Calculated properties

r2SCAN+U+rVV10 gives Tl$_3$Ni$_2$F$_7$ [Cmmm] an E$_f$ of -2.12 eV/atom. r²SCAN predicts that Ra$_3$In$_2$O$_5$Cl$_2$ [I4/mmm] (calculated at 300 K) has a frequency ω at which the normalized cumulative κ$_L$ of 100 nm grains reaches 50% of 58 cm-1 and a frequency ω at which the normalized cumulative κ$_L$ of 100 nm grains reaches 90% of 334 cm-1. r2SCAN with HSE06 band edges gives Ti on the Zr site in PZT 75/25 [P1] (on the 1a site, fractional coordinates 0.14, 0.69, 0.37) a zero-phonon line for hole capture in charge state -1 of 3.48 eV, a relaxation energy E$_{rel}$ (hole capture, initial charge -1) of 0.49 eV, an avg. phonon energy (h⁺ capture at q = -1) of 60 meV, a classical barrier for nonradiative hole capture in charge state -1 of 4.53 eV, an emission peak energy for radiative hole capture in charge state -1 of 2.99 eV and an emission FWHM at 300 K for hole capture in charge state -1 of 0.45 eV. r²SCAN gives HfZrCo$_2$As$_2$ [P$\bar{4}$m2] (at the lattice parameters of HfZrIr$_2$As$_2$) (remark: without LO-TO splitting) an ω$_{max}$(Γ) of 212 cm-1. r²SCAN predicts that CrRh$_2$ [I4/mmm] has a density of states at the Fermi level of 0.99 per eV per atom. r²SCAN predicts that Ag$_2$AuAl [I4/mmm] has an Ag-4d N(E$_F$) per eV per Ag atom of 0.047, an Au-5d N(E$_F$) per eV per Au atom of 0.053 and an Al-3p N(E$_F$) per eV per Al atom of 0.39. r2SCAN+U gives Sr2CoO4 [Cmce] a m$_h$* (∥ b) of 0.91 mₑ, a hole effective mass along c of 0.95 mₑ and an a-axis hole mass m$_h$,a of 2.8 mₑ. PBEsol gives TiV$_3$Mn$_4$ [Pmmm] a cell parameter a of 2.858 Å, a b lattice parameter of 4.058 Å, a cell length c of 8.078 Å, a crystal density of 7.452 g/cm^3 and a ⟨d$_{NN}$⟩ of 2.451 Å. r²SCAN predicts that Ba2AgIn4Ga3 [P-4m2] has an electric field gradient (EFG) V$_{zz}$ at barium nuclei of -3.73 ×10²¹ V/m², a η$_Q$(Ba) of 0.75, an abs(C$_Q$) for Ba of 21.3 MHz, a position of the highest-frequency peak in the barium NQR spectrum of 11.6 MHz, an electric field gradient (EFG) V$_{zz}$ at silver nuclei of -4.58 ×10²¹ V/m² and a η$_Q$(Ag) of 0.00. r²SCAN predicts that TaNiZn [P$\bar{6}$2m] has a bulk modulus B of 196 GPa. PET-OMat-S+D3(BJ) (machine-learned potential) gives Na$_2$CuRhCl$_6$ [R3] (remark: doubtful: it relaxed to a cell whose proportions differ from the given one's by over 8%) an elastic constant C$_{44}$ of 8.22 GPa, a Poisson's ratio (Voigt–Reuss–Hill average) of 0.335, a longitudinal sound speed in the polycrystalline material of 3.420 km s⁻¹, a polycrystalline transverse sound velocity of 1.702 km s⁻¹ and a Debye characteristic temperature from elastic data of 203.9 K. r2SCAN+rVV10 gives Pnma SrHfO3(010) on Fm-3m VN(100) (remark: this method missed its lab check) a high-frequency relative permittivity ε$_∞$ of the film normal to the interface of 4.09. r²SCAN gives Hf$_2$SnB [P6$_3$/mmc] a G of 87.5 GPa, a Young's modulus (Y) of 212 GPa, a Poisson's ratio (μ) of 0.21, a crystal density of 10.8 g/cm^3, a bulk modulus of 122 GPa and a universal anisotropy index A^U of 0.01. r2SCAN+rVV10 gives CdIn$_5$O$_8$ [F$\bar{4}$3m] a cell volume per atom of 13.9 Å^3/atom. r²SCAN predicts that ScPtP [Pnma] has a worst-axis ρ$_{0λ}$ of 186 ×10⁻¹⁶ Ω m². r²SCAN predicts that HfZrGe2 [Pmc21] has an imaginary part of the dielectric constant due to interband transitions at 3 eV of 14 and an imaginary part of the dielectric constant due to interband transitions at 5 eV of 12. r2SCAN+rVV10 gives AuTaSbS5 [P-1] a crystal density of 6.18 g/cm^3, a decomposition energy ΔE$_d$ (compound minus competing phases) of 73 meV per atom, a cohesive energy (E$_{coh}$) of 4.31 eV/atom and a total DOS at the Fermi energy of 0.13 per eV per atom. PBEsol predicts that YLuH$_2$O$_2$S$_2$ [Pm] has a conduction-band effective mass of 1.47 mₑ. r2SCAN+rVV10 predicts that PtIn$_6$Ge$_2$O$_9$ [Fm$\bar{3}$m] has a G of 57 GPa and a Young's modulus (Y) of 152 GPa. RPA+ on HSE06's orbitals predicts that vacancy-mediated Sn diffusion on the Al sublattice in aluminium arsenide (zinc-blende, charge state -2) (remark: this method missed its lab check) has a three-dimensional diffusion barrier of 1.96 eV. HSE06 predicts that Rb$_8$Fe$_2$O$_7$(100) [P2$_1$/c] (top layer O, then Rb, from the bulk band edges) has a surface ionisation energy of 3.13 eV. r²SCAN gives Ta$_2$Nb$_5$W [I4/mmm] a volume-specific absorption cross-section σ$_{abs}$/V of a small sphere in H₂O (400–700 nm) of 13 μm²/μm³ and a volume-specific absorption cross-section σ$_{abs}$/V of a small sphere in H₂O (700–1350 nm) of 5.1 μm²/μm³. PET-OMat-S (machine-learned potential) predicts that Sr$_3$Ag$_2$Cu$_2$P$_4$ [P$\bar{3}$m1] (remark: without LO-TO splitting) has an ω$_{max}$(Γ) of 310 cm-1. HSE06 predicts that Cs3Cr2Cl9 [P63/mmc] has a magnitude of the largest Cr magnetic moment within atomic spheres of 2.71 μB.